Ra2MnNpO6 in Fm-3m was studied in r2SCAN+U, where its formation energy from the elements equals -2.98 eV/atom.
AgIrF6 in C2/m was studied in DFT (r2SCAN), where its formation energy from the elements equals -1.59 eV/atom.
Within r2SCAN+rVV10, Ba6AgO2 in C2/c is found to have a formation energy from the elements of -1.26 eV/atom.
Within DFT (LDA), InGa3Al3P7 in R3m is found to have a formation energy from the elements of -0.47 eV/atom.
Ba2Pd4SnAs3 in P-4m2 was studied in DFT (r2SCAN), where its formation energy from the elements equals -0.80 eV/atom.
Within DFT (r2SCAN), Nb3P in P4_2/n is found to have a formation energy from the elements of -0.73 eV/atom.
Within DFT (r2SCAN), Ti3TaRu2 in P4/mmm is found to have a formation energy from the elements of -0.55 eV/atom.
Li3LuBr6 in C2 was studied in r2SCAN+rVV10, where its formation energy from the elements equals -1.86 eV/atom.
Cu2ZnSiSSe3 in P1 was studied in PET-MAD-S 1.6 (machine-learned potential), where its formation energy from the elements equals -0.55 eV/atom.
Na2IrSiO6 in P2_1/c was studied in hybrid DFT (HSE06), where its formation energy from the elements equals -1.47 eV/atom.
HgMn3STe3 in Amm2 was studied in DFT-PBEsol (remark: not the ground state), where its formation energy from the elements equals 0.00 eV/atom.
Within AM05, Mg6HgSe3Te4 in R3m is found to have a formation energy from the elements of -0.86 eV/atom.
Within r2SCAN+rVV10, potassium trithioantimonate(III) in P2_13 is found to have a formation energy from the elements of -1.17 eV/atom.
Within DFT (r2SCAN), CsZn4As2P in P4/mmm is found to have a formation energy from the elements of -0.41 eV/atom.
IrNiCu9Al in P3m1 was studied in BLYP (remark: doubtful: it includes the strain energy of another functional's geometry), where its formation energy from the elements equals 0.04 eV/atom.
IrTaO5 in P-1 was studied in r2SCAN+rVV10, where its formation energy from the elements equals -1.87 eV/atom.
Experimentally, PbTe (Fm-3m) has a formation enthalpy of -70.91 kJ/mol (altaite, 298 K). Within r2SCAN-L, rock-salt lead(II) telluride in Fm-3m is found to have a formation energy from the elements of -0.50 eV/atom.
Within r2SCAN+rVV10, CuTiSn2S5 in Cmc2_1 is found to have a formation energy from the elements of -0.76 eV/atom.
Within optB86b-vdW, TaPt2S3Se3 in P3m1 (remark: doubtful: it includes the strain energy of another functional's geometry) is found to have a formation energy from the elements of -0.58 eV/atom.
Ga2AlN2As in Imm2 was studied in hybrid DFT (HSE06) (remark: doubtful: it includes the strain energy of another functional's geometry), where its formation energy from the elements equals -0.46 eV/atom.
RhPd2Be3 in P4/mmm was studied in DFT (r2SCAN), where its formation energy from the elements equals -0.66 eV/atom.
In the lab, CoS2 (Pa-3) shows a formation enthalpy of -140.2 kJ/mol (cattierite, 298 K). Within DFT-PBE, CoS2 in Pa-3 is found to have a formation energy from the elements of -0.36 eV/atom.
WTi2Pt in P4/mmm was studied in DFT-PBEsol, where its formation energy from the elements equals -0.54 eV/atom.
Within DFT (r2SCAN), TiRhZn2 in Pmmn is found to have a formation energy from the elements of -0.52 eV/atom.
Al18AsN17 in Fmm2 was studied in r2SCANh, where its formation energy from the elements equals -1.48 eV/atom.
Within DFT (r2SCAN), TaPd6Sn in P4/mmm is found to have a formation energy from the elements of -0.48 eV/atom.
Within DFT (r2SCAN), Fe2Co in C2/m is found to have a formation energy from the elements of -0.13 eV/atom.
ordered Li3As0.5P0.5 in P-6m2 was studied in DFT (r2SCAN), where its formation energy from the elements equals -0.81 eV/atom.
Within DFT (r2SCAN), RhPt3Ga in Cmcm is found to have a formation energy from the elements of -0.33 eV/atom.
Within r2SCAN+rVV10, Bi3InS6 in P2_1/m is found to have a formation energy from the elements of -0.51 eV/atom.
Cu2NiO2 in R-3m was studied in DFT-PBEsol, where its formation energy from the elements equals -0.42 eV/atom.
Within DFT (r2SCAN), Sc4AlN3 in P63/mmc is found to have a formation energy from the elements of -1.73 eV/atom.